DFT results

Task: estimate the r²SCAN result for tetragonal ScGeSbO₆ in No. 102.
Answer: isochoric heat capacity (50 K) 12.6 J/(mol K), isochoric heat capacity (100 K) 51.3 J/(mol K), isochoric heat capacity (200 K) 120.6 J/(mol K), isochoric heat capacity (298 K) 161.1 J/(mol K), isochoric heat capacity (600 K) 204.3 J/(mol K) and isochoric heat capacity (1000 K) 216.9 J/(mol K)

Q: What does r²SCAN give for orthorhombic Hf₄NiRu₃ in No. 47?
A: The energy above hull is 55 meV/atom, the cohesive energy is 6.84 eV/atom, the states at Fermi level is 0.29 per eV per atom, the unenhanced Sommerfeld coefficient is 5.52 mJ/(mol K²), the density is 13.39 g/cm³ and the formation energy with spin-orbit coupling is -0.727 eV/atom.